DFT results

At the DD-r2SCANH+SOC level, Pb2Nb2O7 (C2/m) (on the lattice of Sn2Nb2O7) shows a calculated minimum direct band gap of 4.191 eV.